compound, symmetry, case, theory, remark, result
tetragonal BeCdSe2, "I-42d, No. 122", -, SOGGA, -, cell volume per atom 21.5 Å³ per atom
MgAu(110)/Si2N2O(010) interface, -, -, r²SCAN+rVV10, -, closest atomic contact across the interface 1.99 Å; interface dipole -0.51 eV
tetragonal LaCuOSe, "P4/nmm, No. 129", N on the Se site, r²SCAN with HSE06 band edges, -, unpaired-electron count n_unp at a net charge of 0 1; unpaired-electron count n_unp at a net charge of -1 0.00
polar orthorhombic HfO2, "Pca21, No. 29", Li interstitial, r²SCAN with HSE06 band edges, further charges may be stable, (+/0) defect level above the top of the valence band 5.19 eV; (+/0) defect level below the bottom of the conduction band 0.89 eV
monoclinic Ba2Sr(BO3)2, "C2/m, No. 12", -, r²SCAN, -, lattice vibrational free energy at 50 K 79 meV/atom; lattice vibrational free energy at 100 K 77 meV/atom; lattice vibrational free energy at 200 K 64 meV/atom; lattice vibrational free energy at 298 K 45 meV/atom; lattice vibrational free energy at 600 K -50 meV/atom; lattice vibrational free energy at 1000 K -227 meV/atom
cubic Cs2AgErCl6, "Fm-3m, No. 225", -, r²SCAN+rVV10, -, Cs 5p orbital occupancy per atom 6.0; Cs 5p-band center vs. VBM (occupied states) -6.93 eV; Ag 4d orbital occupancy per atom 9.9; Ag 4d-band center vs. VBM (occupied states) -1.49 eV; Er 5d orbital occupancy per atom 1.8; Cl 3p orbital occupancy per atom 5.6
orthorhombic Cs2Ag2TiSe4, "C222, No. 21", -, r²SCAN+rVV10, -, energy above hull (E_hull) 0.0 meV/atom; cohesive energy of the solid 3.73 eV per atom; crystal density 5.19 g/cc
tetragonal CrSnSbO6, "P42nm, No. 102", -, "r²SCAN+U, with HSE06's ε∞", -, highest zone-centre phonon wavenumber with the longitudinal-optical (LO) correction 785 1/cm
CaPtCuSi2, I-4m2, -, r²SCAN, -, spectral reflectance R(λ) at 450 nm 36 %; spectral reflectance R(λ) at 550 nm 44 %; spectral reflectance R(λ) at 633 nm 59 %; spectral reflectance R(λ) at 650 nm 58 %
triclinic TlSe2F9, "P-1, No. 2", -, r²SCAN+rVV10, -, principal EFG component Vzz at the Tl site 4.21 ×10²¹ V/m²; asymmetry parameter η of the Tl EFG tensor 0.91
ordoñezite (ZnSb2O6), -, -, HSE, -, electronic contribution to the dielectric constant 3.98; n 1.99; refractive index anisotropy (Δn) 0.090; electronic zero-frequency reflectivity R(0) 0.110; electronic polarisability 12.1 Å³ per formula unit
trigonal Mg2ZnO3, "P-3m1, No. 164", Mg 2p3/2 photoelectron line, HSE, -, VBM-referenced binding energy (BE) 47.00 eV
monoclinic Sr6Sb2AsSe, "P21/c, No. 14", -, r²SCAN+rVV10, -, minimum Sr–As interatomic distance 2.99 Å; minimum Sr–Se interatomic distance 3.04 Å; minimum Sr–Sb interatomic distance 3.32 Å
LaTh3Bi4, Cmmm, -, r²SCAN+rVV10, -, La 5d orbital occupancy per atom 2.1; La 4f orbital occupancy per atom 0.2; occupied La 4f band center relative to the Fermi level -1.70 eV; Th 6d orbital occupancy per atom 2.7; Th 5f orbital occupancy per atom 0.5; occupied Th 5f band center relative to the Fermi level -1.66 eV
trigonal Ag2Cr2TiSe6, "P-31m, No. 162", -, HSE, -, electronic contribution to the dielectric constant 12.0; n 3.47; refractive index anisotropy (Δn) 0.543; electronic zero-frequency reflectivity R(0) 0.305; electronic polarisability 43.6 Å³ per formula unit
monoclinic K2CePa2Se6, "C2/m, No. 12", -, r²SCAN+rVV10, -, minimum Pa–Se interatomic distance 2.90 Å; minimum Ce–Se interatomic distance 2.99 Å; minimum K–Se interatomic distance 3.29 Å
triclinic ordered In0.5Ga1.5O3, "P-1, No. 2", -, r²SCAN, -, hole self-trapping energy 0.59 eV; energy of the self-trapped hole level above the valence band maximum 1.64 eV
In(101) on a ScPO4(100) substrate, -, -, r²SCAN+rVV10 with HSE06 band edges, this method failed a lab check: a barrier's change between two metals on one substrate, n-type barrier height 1.64 eV; p-type barrier height 5.07 eV
rhombohedral Bi2GeTe4, "R-3m, No. 166", "Te monovacancy, site 6c at 0 0 0.13, in the growth that favours it most", r²SCAN+rVV10 with HSE06 band edges, further charges may be stable, formation energy in the +2 charge state with the Fermi level at the valence band maximum 0.49 eV; formation energy in the +1 charge state with the Fermi level at the valence band maximum 1.21 eV; formation energy in the 0 charge state with the Fermi level at the valence band maximum 1.60 eV; formation energy in the -1 charge state with the Fermi level at the valence band maximum 2.35 eV; formation energy in the -2 charge state with the Fermi level at the valence band maximum 2.67 eV
Mn2CoZnN, P4/mmm, -, r²SCAN, -, average interband ε₂ between 800 and 2500 nm 25
rhombohedral Ag3VSe3S, "R3m, No. 160", Fe on the vanadium site, r²SCAN+rVV10 with HSE06 band edges, -, (0/-) defect level above the top of the valence band 0.47 eV; (0/-) defect level below the bottom of the conduction band 1.08 eV; (-/2-) defect level above the top of the valence band 1.11 eV; (-/2-) defect level below the bottom of the conduction band 0.44 eV
tetragonal GaMoO4F, "P4/nmm, No. 129", at 8 GPa, GGA-PBEsol, -, cell volume per atom 12.2 Å³ per atom
tetragonal Ca2Cu4Ga3Sn, "P-4m2, No. 115", -, r²SCAN, -, density of states at the Fermi energy including spin-orbit interaction 0.37 per eV per atom
cubic Cu3TaTe2Se2, "F-43m, No. 216", -, HSE, -, calculated smallest direct gap 2.33 eV; crystal density 6.35 g/cc; energy relative to the most stable decomposition products 3 meV/atom
Sc2Nb2Fe2SiGe3, Cm, -, r²SCAN, -, enthalpy of formation -0.50 eV per atom
trigonal Mg2CdO3, "P-3m1, No. 164", "Mg on the Cd site, in the growth that favours it most", r²SCAN with HSE06 band edges, -, formation energy in the 0 charge state with the Fermi level at the valence band maximum 0.09 eV
tetragonal LaPdGa6, "P4/mmm, No. 123", -, r²SCAN, -, percentage lattice strain Δa/a at 1% volume dilatation 0.38; linear strain along c (%) per 1% increase in volume 0.24
EuMgRuH6, F-43m, -, r²SCAN+U, -, Curie point Tc 16 K; bandwidth of spin-wave excitations 2.0 meV; spin stiffness D 6.0 meV Å²; micromagnetic exchange stiffness 0.19 pJ/m
"a-Ga2O3–In2O3–ZnO–SiO2 (49.2 mol% Ga2O3, 12.1 mol% In2O3, 21 mol% ZnO, 17.7 mol% SiO2)", -, -, r²SCAN+rVV10, a learned potential made the glass, k_min(300 K) in the Cahill-Pohl model 0.98 W/mK; Cahill-Pohl minimum thermal conductivity at high temperature 1.1 W/mK; longitudinal sound velocity 5.18 km s⁻¹; shear sound velocity 2.71 km s⁻¹
tetragonal Ba2HgTe2F2, "P-4m2, No. 115", -, PBEsol+D3, -, enthalpy of formation -2.35 eV per atom
cubic Sr4Bi6O19, "I23, No. 197", -, r²SCAN+SOC, "The undoped crystal's own electrons and holes change the coefficient by 10 μV/K or more up to 10¹⁹ per cm³ at 600 K and up to 10²⁰ at 900 K, and the second set's often at heavier doping and lower temperature too. Those values, of which some even have their sign reversed, hang on the gap, and on giving electrons and holes the same relaxation time. r2SCAN usually makes a gap too narrow. HSE06 gives these bands a gap of 1.57 eV; The holes are so heavy that they may hop rather than move in bands, which the calculation assumes", electrical conductivity per relaxation time σ/τ of the undoped material at 600 K 0.018 ×10¹⁸ per Ω m s; electrical conductivity per relaxation time σ/τ of the undoped material at 900 K 0.28 ×10¹⁸ per Ω m s
tetragonal Co4Ni8Zn3Ga, "P4/mmm, No. 123", -, PBEsol+DMFT at 600 K with a fixed double counting, -, "magnetic-ion character at the poorer band edge in DMFT, set to 0 if gapless or if a wide band determines the gap 0.00 %; average long-lived magnetic moment of the Co atoms from DMFT 1.20 Bohr magnetons"